DFT results

NbCa2Na3Se6 in C2/m; r2SCAN+rVV10; mean electron effective mass: 1.10 electron masses
Hg2CdS3 in Cmc21; GGA-PBEsol (remark: without LO-TO splitting); highest zone-center phonon frequency: 291 cm⁻¹
GdKGe2O6 in C2/c; r2SCAN meta-GGA; nearest neighbours (Ge–O): 1.72 Å; nearest neighbours (Gd–O): 2.21 Å; nearest neighbours (K–O): 2.76 Å
Sr6AsP2I3 in C2/m; r2SCAN+rVV10; energy above hull: 0.0 meV/atom; cohesive energy: 3.87 eV/atom; density: 4.18 g/cm³; formation energy with spin-orbit coupling: -1.682 eV/atom
As2TeSe2 in C2/m; AMSET (on r2SCAN's bands); mobility of electrons in the cell: 164.6 cm²/(V s); mobility of holes in the cell: 44.3 cm²/(V s)
Sc6AsS4 in Cmcm; BEEF-vdW (remark: doubtful: it includes the strain energy of another functional's geometry); formation energy: -1.63 eV per atom
Sc2CF2 in P-3m1, Si_C defect, 8.33% Si-doped; HISS; calculated widest gap near the Fermi level: 1.625 eV; calculated gap between filled and empty levels: 1.625 eV
Pd3RhSi4 in Pm; r2SCAN meta-GGA; absorption of a small sphere in water (400 to 700 nm): 12 μm²/μm³; absorption of a small sphere in water (700 to 1350 nm): 7.8 μm²/μm³
TiSi2O6 in C2; rigid-ion Morse (force field); volume: 14.4 Å³ per atom
AlFeTb3S7 in P63, at 300 kelvin; r2SCAN meta-GGA; frequency below which heat is carried (50%): 33 cm-1; frequency below which heat is carried (90%): 146 cm-1
4H-SiC in P63mc, B on Si's site next to Mg on Si's site; HSE06 hybrid DFT (remark: B_Si–Mg_Si can rearrange into a lower defect); net spin moment (charge +1): 2 μB; net spin moment (charge -2): 1 μB; net spin moment (charge -3): 0 μB
TaSr3As3O in Pnma, at 300 kelvin; r2SCAN+rVV10; lattice thermal conductivity within one 100 nm grain (a): 2.8 W/(m K); lattice thermal conductivity within one 100 nm grain (b): 2.6 W/(m K); lattice thermal conductivity within one 100 nm grain (c): 1.3 W/(m K)
AgCuAl2Te4 in I-42m, Te vacancy, in the growth that favours it most; r2SCAN+rVV10 with HSE06 band edges; formation energy with Fermi level in mid gap: 2.14 eV
Ca2Sr2As2O in I4/mmm; GW (G₀W₀@r2SCAN); calculated least direct gap: 2.33 eV; quasiparticle weight at valence top: 0.77; quasiparticle weight at conduction bottom: 0.79; calculated band gap with spin-orbit coupling: 2.21 eV; calculated least direct gap with spin-orbit coupling: 2.24 eV
NaLi2Ba3H9 in P-3m1; r2SCAN meta-GGA; field gradient Vzz (Na): -0.101 ×10²¹ V/m²; field gradient's asymmetry (Na): 0.00; quadrupole coupling size (Na): 0.254 MHz; highest NQR line (Na): 0.127 MHz; field gradient Vzz (Li): 0.006 ×10²¹ V/m²; field gradient's asymmetry (Li): 0.00
C11H15N5O3 in P-1; HSE06 hybrid DFT; calculated band gap: 3.89 eV
CaCu2Al in P63/mmc; r2SCAN meta-GGA; volume: 19.1 Å³ per atom
TlRb3Te2O8 in P-3m1; r2SCAN meta-GGA; electron density of states mass: 0.66 m_e; effective density of conduction states at 300 K: 1.3e+19 per cm³; distance to the next conduction band: 1.46 eV; hole mass: 3.3 m_e; hole density of states mass: 7.8 m_e; effective density of valence states at 300 K: 5.5e+20 per cm³
CuAlHfS4 in Imma, holes; r2SCAN + SOC (remark: The undoped crystal's own electrons and holes change the coefficient by 10 μV/K or more up to 10¹⁹ per cm³ at 600 K and up to 10²⁰ at 900 K, and the second set's often at heavier doping and lower temperature too. Those values, of which some even have their sign reversed, hang on the gap, and on giving electrons and holes the same relaxation time. r2SCAN usually makes a gap too narrow. HSE06 gives these bands a gap of 1.08 eV); highest power factor over relaxation time (300 K): 16 ×10¹⁰ W/(m K² s); highest power factor over relaxation time (600 K): 36 ×10¹⁰ W/(m K² s); highest power factor over relaxation time (900 K): 51 ×10¹⁰ W/(m K² s)
monoclinic AlNbO4 in C2/m, gap: HSE06, wavelength: 589, thickness: 500; r2SCAN with independent particles and HSE06's gap; spread of the onset of absorption between polarisations: 0.18 eV; absorption coefficient at 589 nm: 0.00 per μm; limiting solar efficiency of a film 500 nm thick: 0.0 %; electronic permittivity by independent particles: 3.88; Abbe number: 34.5
alpha-Al2O3 in R-3c, C on Al's site next to Ge on Al's site; PBE0 (remark: C_Al–Ge_Al(-4) can rearrange into a lower defect; C_Al–Ge_Al(-4) has rearranged away from the named sites; the host may rearrange around C_Al–Ge_Al(-4); C_Al–Ge_Al(-4) may not be converged; C_Al–Ge_Al(-6) has rearranged away from the named sites; some electrons of C_Al–Ge_Al(-6) may be the host's own; C_Al–Ge_Al(-6) may not be converged); transition level above valence band (-4/-6): 7.93 eV
LaPd2Ga2 in P4/nmm, (100) surface, ending in LaPd2Ga2 over LaPd2Ga2; r2SCAN meta-GGA; tensile surface stress averaged over directions: 0.7 N/m
Ag2CuSiTe4 in I-4; r2SCAN+rVV10; band centre from the Fermi level (filled shells, Te 5s): -11.35 eV; electrons per atom (filled shells, Te 5p): 4.5; band centre from the Fermi level (filled shells, Te 5p): -2.83 eV
Cu3RhSr2Sb4 in P-4m2; r2SCAN meta-GGA; volume: 22.4 Å³ per atom
Mo4Y2O15 in P21/c, Mg_Y defect; r2SCAN with HSE06 band edges; transition level above valence band (0/-1): 1.39 eV; transition level below conduction band (0/-1): 3.41 eV
GaIrCa4 in C2/c; r2SCAN meta-GGA; interband ε2 (3 eV): 6.2; interband ε2 (5 eV): 4.5
Ba3V2O8(01-12)/PdS2(001); r2SCAN+rVV10; work of separation: 0.33 J/m²; shortest distance across: 2.77 Å; interface dipole: -0.42 eV
Ni2Ra2CsF9 in R3m; r2SCAN+U; nearest neighbours (Ni–F): 1.96 Å; nearest neighbours (Ra–F): 2.79 Å; nearest neighbours (Cs–F): 2.98 Å
RhLiF4 in Cmmm, uniaxial strain ∥ [010]: +2.4%; Hartree-Fock+SOC; lowest optical phonon at the zone centre (negative if imaginary): 83.47 cm⁻¹
Rh3Dy2Ge5 in Ibam; r2SCAN meta-GGA (remark: metallic, and in good metals electrons carry most of the heat); bulk over shear modulus: 3.30; longitudinal sound speed: 4.55 km/s; transverse sound speed: 2.12 km/s; mean sound speed: 2.38 km/s; Debye temperature: 273 K; minimum lattice thermal conductivity: 0.72 W/(m K)
Mn2SiTe4 in Pccm; r2SCAN+rVV10; shear modulus: 9 GPa; Young's modulus: 23 GPa
UCo5 in R-3m; r2SCAN meta-GGA; formation energy: -0.02 eV per atom